| Formula | Space group | System | Method | Remark | Result |
|---|---|---|---|---|---|
| Ga2Al2P3Sb | R3m | - | MS2 | - | mh* (harmonic average over directions) 0.290 mₑ |
| SnSe2(0001)/BaZnOS(001) stack | - | - | r²SCAN+rVV10 | - | work of separation per unit area 0.30 J/m^2; shortest distance across the interface 3.36 Å; interfacial dipole shift 1.07 eV |
| rhombohedral KTlI2 | R-3m, No. 166 | - | r²SCAN shifted to the HSE06 gap + spin-orbit coupling | - | direct optical absorption onset E_onset at 1 μm⁻¹ 3.44 eV; calculated onset energy in excess of the band gap Eg 0.09 eV; direct optical absorption onset E_onset at 10 μm⁻¹ 3.88 eV; direct optical absorption coefficient α at λ = 589 nm 0.00 per μm; limiting efficiency of a 0.5-micrometre-thick solar cell based on the direct absorption spectrum 1.6 % |
| Pb16AuZr12Ti3O48 | P1 | (010) surface | r²SCAN | - | E_surf 1.1 J/m^2 |
| melt-quenched amorphous Zr0.62N0.38 | - | - | r²SCAN | a learned potential made the glass; some cells are partly ordered | isochoric specific heat capacity from harmonic phonons at 100 K 0.173 kJ/(kg K); isochoric specific heat capacity from harmonic phonons at 150 K 0.244 kJ/(kg K); isochoric specific heat capacity from harmonic phonons at 200 K 0.290 kJ/(kg K); isochoric specific heat capacity from harmonic phonons at 250 K 0.320 kJ/(kg K); isochoric specific heat capacity from harmonic phonons at 300 K 0.341 kJ/(kg K); isochoric specific heat capacity from harmonic phonons at 400 K 0.365 kJ/(kg K) |
| crystalline MoAlC2/HfSiO4 interface, with 4.5 interfacial O atoms per nm² | - | - | r²SCAN | a learned potential made the glass | workfunction of the detached gate metal 5.168 eV |
| orthorhombic La3Ni4Si4 | Immm, No. 71 | - | r²SCAN | - | imaginary part of the interband dielectric function at 3 eV 11; imaginary part of the interband dielectric function at 5 eV 9.0 |
| monoclinic HgZn7Te8O32 | C2, No. 5 | - | r²SCANh | - | calculated band gap with SOC 1.87 eV; crystallographic density Dx 6.67 g/cm^3; signed distance to the hull of all other phases (positive above) 22 meV per atom |
| Hf2GaN | P63/mmc | - | PBEsol + spin-orbit coupling | - | a-axis resistivity at 300 K 22 uOhm cm; c-axis resistivity at 300 K 33 uOhm cm |
| orthorhombic Co2Ni3Ir | Cmmm, No. 65 | - | r²SCAN | - | mean atomic volume 11 Å^3/atom |
| orthorhombic Cs2PoS2 | Cmc2_1, No. 36 | - | r²SCAN+rVV10 | - | mean net atomic charge of Cs from Bader analysis 0.77 e; mean net atomic charge of Po from Bader analysis 0.49 e; mean net atomic charge of S from Bader analysis -1.02 e |
| ZrTa2Se6 | C2/m | - | r²SCAN+rVV10 | - | electric field gradient Vzz at Zr -4.72 ×10²¹ V/m²; zirconium electric field gradient (EFG) asymmetry parameter 0.54; abs(CQ) for Zr 20.1 MHz; highest-frequency Zr NQR line 5.73 MHz; electric field gradient Vzz at Ta -16.1 ×10²¹ V/m²; tantalum electric field gradient (EFG) asymmetry parameter 0.28 |
| melt-quenched amorphous carbon-hydrogen (81 at.% C and 19 at.% H, ρ = 2.819 g/cm³) | - | - | r²SCAN+rVV10 | a learned potential made the glass; the glass is under strong stress; this method failed its lab check; its conductivities tend to be low | Allen-Feldman thermal conductivity at 100 K 0.437 W/m-K; Allen-Feldman thermal conductivity at 150 K 0.840 W/m-K; Allen-Feldman thermal conductivity at 200 K 1.25 W/m-K; Allen-Feldman thermal conductivity at 250 K 1.63 W/m-K; Allen-Feldman thermal conductivity at 400 K 2.48 W/m-K; Allen-Feldman thermal conductivity at 500 K 2.82 W/m-K |
| CoBO3 | R-3c | B vacancy | r²SCAN with HSE06 band edges | - | number of unpaired electrons in the 0 charge state 3; number of unpaired electrons in the -1 charge state 2; number of unpaired electrons in the -2 charge state 1 |
| orthorhombic YGaAl3N5 | Imm2, No. 44 | - | r²SCAN | - | mh* (harmonic average over directions) 1.200 mₑ |
| Cu2AlSe2S | Cc | (110) surface, ending in Cu over S and, on the other side, ending in Se over Cu | r²SCAN | - | average surface energy 0.48 J/m^2; average of the principal surface stresses (mean of both faces, tension positive) 0.0 N/m |
| triclinic Mn3V2Si3O12 | P-1, No. 2 | - | r²SCAN+U | - | VB effective density of states at 300 K 1.2e+20 cm⁻³; energy offset ΔE to the next same-spin valence band 0.01 eV; depth of the opposite-spin valence-band top below the VBM 2.36 eV |
| cubic CaYCuAl | F-43m, No. 216 | - | HSEsol | - | C44 46.96 GPa; VRH Poisson's ratio 0.277; longitudinal wave velocity of the polycrystalline aggregate 4.858 km s⁻¹; vt (polycrystal) 2.700 km s⁻¹; elastic-constant Debye temperature TD 315.5 K |
| trigonal BiSnSbO6 | P-31c, No. 163 | Sn vacancy (V_Sn), in the growth that favours it most | r²SCAN with HSE06 band edges | further charges may be stable | formation energy at the VBM for charge state +1 6.15 eV; formation energy at the VBM for charge state 0 6.77 eV; formation energy at the VBM for charge state -1 7.35 eV; formation energy at the VBM for charge state -2 8.24 eV; formation energy at the VBM for charge state -3 9.19 eV; formation energy at the VBM for charge state -4 10.18 eV |
| monoclinic NaSmCoWO6 | P2_1, No. 4 | - | r²SCAN+rVV10 | - | bulk modulus B0 150 GPa |
| rhombohedral Ba2TeS | R-3m, No. 166 | - | r²SCAN+rVV10 | - | C11 65.5 GPa; C12 21.5 GPa; C13 28.6 GPa; C33 58.1 GPa; C44 31.1 GPa; C14 10.7 GPa |
| trigonal Mg2Ta2V2O9 | P-3c1, No. 165 | - | r²SCAN | - | maximum on-site magnetic moment 2.00 μB; volume magnetization μ0M 0.00 T; FM stabilisation energy against the most favourable competing order -59 meV per magnetic atom |
| orthorhombic Ba3BrCl5 | Amm2, No. 38 | - | HSE06 | - | calculated lowest direct band-gap energy E_dir 5.737 eV |
| tetragonal TlAlPo2 | I4/mcm, No. 140 | - | PET-MAD-S 1.6 (machine-learned potential) | - | mean atomic volume 35 Å^3/atom |